First-principles data

r2SCAN+U predicts that AgNiIrF6 (space group #163) has a percent change of axes for 1 percent of volume (a) of 0.06 and a percent change of axes for 1 percent of volume (c) of 0.88.
hybrid DFT (HSE06) gives ZrNiSi3 (space group Cmmm) a volume of 15 Å³/atom.
r2SCAN+rVV10 gives Al2SeS2 (space group #109) a distance to the next valence band of 0.02 eV.
DFT (r2SCAN) gives CaMgSnF6 (space group #149) a nearest neighbours (Mg–F) of 2.00 Å, a nearest neighbours (Ca–F) of 2.24 Å and a nearest neighbours (Sn–F) of 2.43 Å.
r2SCAN+rVV10 gives Ag3VSe3S (space group #160) a hole mass (in the ab plane) of 0.82 m_e and a hole mass (along c) of 0.84 m_e.
DFT (r2SCAN) gives Y3Co2B2N3 (space group #139) a mean Bader basin volume (Y) of 12.7 Å³, a mean Bader basin volume (Co) of 11.6 Å³, a mean Bader basin volume (B) of 6.6 Å³ and a mean Bader basin volume (N) of 14.8 Å³.
DFT (r2SCAN) predicts that Sr2Au6Zn3 (space group #167) has a shear modulus of 25 GPa and a Young's modulus of 69 GPa.
HSE06 with spin–orbit coupling predicts that n-type conduction in BaSn2S5 (space group #56) has a Seebeck coefficient at 300 K (doping 1e+18 per cm³) of -373 μV/K, a Seebeck coefficient at 300 K (doping 1e+19 per cm³) of -190 μV/K, a Seebeck coefficient at 300 K (doping 1e+20 per cm³) of -63 μV/K and a Seebeck coefficient at 300 K (doping 1e+21 per cm³) of -51 μV/K.
DFT (r2SCAN) predicts that calcium silicosulfate (space group #62) (at a temperature of 300 K) has a lattice thermal conductivity of 1.2 W/(m K), an isotopically pure lattice thermal conductivity of 1.2 W/(m K), a lattice thermal conductivity in 100 nm grains of 1.2 W/(m K), a lattice thermal diffusivity of 0.56 mm²/s and an isochoric heat capacity of 2.18 MJ/(m³ K).
r2SCAN+U predicts that CaFeTaO5 (space group C2/c) has a volume of 13 Å³/atom.
DFT (r2SCAN) predicts that Mn3Fe2RuNi3Ga3 (space group #44) has an energy of formation of -0.2 eV/atom.
hybrid DFT (HSE06) gives Tl2PbCeSe4 (space group #10) a theoretical band gap of 0.7 eV.
hybrid DFT (HSE06) predicts that Cs2S5 (space group P212121) has a theoretical least direct gap of 2.71 eV and a theoretical band gap with spin-orbit coupling of 2.70 eV.
optB88-vdW predicts that MnCo (space group #51) (remark: without LO-TO splitting) has a top optical phonon of 306 cm-1.
DFT (r2SCAN) predicts that MgCdZn3Te5 (space group #44) has a theoretical band gap of 1.8 eV.
r2SCAN+rVV10 predicts that P63/mmc Ti3Al(10-10) on F-43m CdSe(110) (remark: this method failed a lab check: work of separation) has a work of separation of 1.95 J/m².
DD-RSH-CAM predicts that a N_Se center in Sr2GaAlSe5 (space group #36) (4a site at (0, 0.31, 0.29)) has a transition level above valence band (+3/+2) of 0.06 eV, a transition level below conduction band (+3/+2) of 2.59 eV, a transition level above valence band (+2/+1) of 0.38 eV, a transition level below conduction band (+2/+1) of 2.28 eV, a transition level above valence band (+1/0) of 1.07 eV and a transition level below conduction band (+1/0) of 1.58 eV.
r2SCAN+rVV10 gives TaSe3 (10-2) on MgGeAs2 (110), coincidence cell 2 (remark: this method failed a lab check: work of separation) a work of separation of 0.151 J/m².
hybrid DFT (HSE06) gives Ru3Ga (space group #225) (in the Fe3Ga lattice) a lowest optical phonon at the zone centre (negative if imaginary) of 222.6 cm⁻¹.
r2SCAN with spin–orbit coupling gives n-type conduction in cubic tin(IV) oxide (space group #205) a Seebeck coefficient at 900 K (doping 1e+18 per cm³) of -418 μV/K, a Seebeck coefficient at 900 K (doping 1e+19 per cm³) of -228 μV/K and a Seebeck coefficient at 900 K (doping 1e+20 per cm³) of -81 μV/K.
DFT (r2SCAN) gives Cs2KCrH6 (space group #225) a bulk over shear modulus of 1.53, a longitudinal sound speed of 3.50 km/s, a transverse sound speed of 2.07 km/s, a mean sound speed of 2.29 km/s, a Debye temperature of 262 K and a minimum lattice thermal conductivity of 0.62 W/(m K).
DFT (r2SCAN) predicts that YSc2Fe9 (space group R-3m) has a field gradient Vzz (Y) of 5.77 ×10²¹ V/m², a field gradient's asymmetry (Y) of 0.00, a field gradient Vzz (Sc) of 0.51 ×10²¹ V/m², a field gradient's asymmetry (Sc) of 0.00, a quadrupole coupling size (Sc) of 2.72 MHz and a highest NQR line (Sc) of 0.582 MHz.
rVV10 gives ScTaS4 (space group P2/m) a volume of 21 Å³/atom.
hybrid DFT (HSE06) gives CdSnIrO6 (space group #149) a theoretical band gap of 1.6 eV.